When BaCuSi2P3 (space group P21/m) is calculated with DFT-r2SCAN, the theoretical band-gap energy is 0.77 eV.
We ran DFT-r2SCAN on FeSi4As4 (space group P1) and found that its energy above the ground-state hull is 82 meV atom⁻¹, its energy of cohesion is 3.96 eV atom⁻¹ and its mass density is 4.81 g/cc.
When CsBiZnF6 (space group P-31c) is calculated with DFT-r2SCAN, the electron effective mass for density of states calculations is 1.1 m_0, the 300 K effective density of conduction-band states N_C is 2.8e+19 cm^-3, the E_CB2 − E_CB1 is 0.18 eV, the hole effective mass m_p* is 8.7 m_0, the m_h* (DOS) is 20 m_0 and the VB effective density of states at 300 K is 2.2e+21 cm^-3.
When MgSiS3 (space group P2_1/m) is calculated with r2SCAN+rVV10, the elastic shear modulus is 17.6 GPa, the Young's modulus E is 43.3 GPa, the lateral contraction ratio ν is 0.23, the mass density is 2.30 g/cc, the modulus of hydrostatic compression is 21.9 GPa and the universal anisotropy index (5G_V/G_R + K_V/K_R − 6) is 4.9.